Computed values

lithium ytterbium aluminum fluoride LiYbAlF6 (#163) / r²SCAN / total magnetic moment 0.00 μB/formula unit
mercury aluminum sulfide HgAl2S4 (#82) / HSEsol / total magnetic moment 0.00 μB/formula unit